AgAlSiO4 in I-4, no. 82, T = 300 K / DFT (r2SCAN) / upper cut-off frequency enclosing 50% of the integrated spectral thermal conductivity κ(ω) for 100 nm grains 142 cm-1 / upper cut-off frequency enclosing 90% of the integrated spectral thermal conductivity κ(ω) for 100 nm grains 391 cm-1
LaAu3Al3, (100) thin film, thickness: approx. 9 Å, indexing: ordered cell, substitution: In for outermost Al / DFT-PBEsol / density of states within about 0.2 eV of the Fermi energy 0.561 states/eV per atom
C10H12La2O16 in P21/c, no. 14 / hybrid DFT (HSE06) / calculated bandgap 5.5 eV
AgCdCr4Se8 in F-43m, no. 216 / DFT (r2SCAN) / bulk modulus K 72 GPa
BiUTiO6 in P-31c, no. 163 / r²SCAN+U / heat of formation -2.8 eV/atom
NbRh2Pd2 in Cmcm, no. 63 / DFT (r2SCAN) / average Bader volume per Nb atom 12.2 Å3 / average Bader volume per Rh atom 15.5 Å3 / average Bader volume per Pd atom 15.5 Å3
HfMoP in P4/nmm, no. 129 / DFT (r2SCAN) / density ρ 9.83 g/cm³ / E_compound − E_competing phases 320 meV atom⁻¹ / cohesive energy Ec 5.84 eV/atom / DOS at EF 0.33 per eV per atom
HfTe4 in P4/mcc, no. 124 / r²SCAN+rVV10 / crystal elongation from the Wulff construction 1.82 / degree of flatness of the equilibrium particle shape 1 / Wulff area ratio A_{hkl}/A_total for the dominant form 62 % / Wulff-shape surface energy Σγ_hkl A_hkl/ΣA_hkl 0.369 J/m^2 / nanoparticle formation energy (size 5 nm) -0.479 eV/atom / degree of sphericity of the equilibrium crystal habit 0.86
Rb2SiTe2S in P-1, no. 2 / r²SCAN+rVV10 / average Bader volume per Rb atom 30.7 Å3 / average Bader volume per Si atom 11.7 Å3 / average Bader volume per Te atom 56.1 Å3 / average Bader volume per S atom 37.4 Å3
Cu2MgSnS4 (copper magnesium tin sulfide) in Pm, no. 6 / r²SCAN+rVV10 / bulk modulus K 81 GPa
CdZn2S3 in I-4m2, no. 119, +3% isotropic strain within the (001) plane / DFT (r2SCAN) / cell volume per atom 22 Å³/atom
ZnHgSSe in Cc, no. 9 / MACE-MPA-0 (machine-learned potential) / GH 19.38 GPa / Young's modulus (Voigt–Reuss–Hill average) 51.72 GPa / maximum zone-centre phonon frequency ω_max of the modelled cell 268.6 cm-1 / mixing energy relative to Hg2SSe and Zn2SSe in the I-42d structure 10.75 meV atom⁻¹ / Poisson's ratio (Hill) 0.334 / longitudinal wave velocity of the polycrystalline aggregate 3.533 km s⁻¹
BaMgSnSb2 in Cmc21, no. 36, T = 300 K / r²SCAN+rVV10 / median phonon MFP for thermal transport 22 nm / median group velocity of heat-carrying phonons 1.6 km s⁻¹ / median lifetime of heat-carrying phonons 11 ps
ScHf2Co3 in P4/mmm, no. 123 / DFT (r2SCAN) / Sc 3d orbital occupancy per atom 1.9 / normalized first moment of the occupied Sc 3d projected density of states about EF -1.87 eV / Hf 5d orbital occupancy per atom 3.2 / normalized first moment of the occupied Hf 5d projected density of states about EF -2.56 eV / Co 3d orbital occupancy per atom 7.8 / normalized first moment of the occupied Co 3d projected density of states about EF -2.21 eV
NaNpTaO6 in P-31c / DFT (r2SCAN) / Np magnetic moment 1.02 μB / O magnetic moment -0.04 μB
Hf4C2Te in R-3m / DFT (r2SCAN) / optical absorption per unit volume of a small spherical particle in water between 400 and 700 nm 18 μm²/μm³ / optical absorption per unit volume of a small spherical particle in water between 700 and 1350 nm 5.0 μm²/μm³
K5AuO2Te in P4/mmm, no. 123, T = 300 K / r²SCAN+rVV10 / lattice thermal conductivity κL 1.8 W m-1 K-1 / isotopically pure lattice thermal conductivity 1.9 W m-1 K-1 / κL at 100 nm grain size 1.4 W m-1 K-1 / lattice thermal diffusivity 1.4 mm²/s / volumetric specific heat at constant volume 1.33 MJ/(m³ K) / mode-heat-capacity-weighted average anharmonic linewidth as a percentage of frequency 3.0
TiMoB in Cmcm, no. 63 / DFT (r2SCAN) / bulk modulus K 233 GPa
ScTaRh6 in Fm-3m, no. 225 / DFT (r2SCAN) / cell volume per atom 15 Å³/atom
HgIn4As4Se in R3m, no. 160, La_{Hg}, growth conditions giving the lowest defect formation energy / r²SCAN+rVV10 with HSE06 band edges / formation energy (EF = Eg/2) 1.35 eV
Tl6SCl4 in P4/mnc, no. 128 / r²SCAN + spin-orbit coupling / electronic band gap at the r2SCAN+SOC level 1.60 eV
Ni8GeAs2 in C2/m, no. 12 / DFT (r2SCAN) / average Ni Bader charge 0.04 e / average Ge Bader charge 0.15 e / average As Bader charge -0.23 e
YPtGa in Pnma, (210) surface / DFT (r2SCAN) / γ_surf 1.3 J/m^2
CePt2GaSi in P4/nmm, no. 129 / DFT (r2SCAN) / Pt–Si nearest-neighbor distance 2.36 Å / Pt–Ga nearest-neighbor distance 2.57 Å / Ce–Pt nearest-neighbor distance 3.20 Å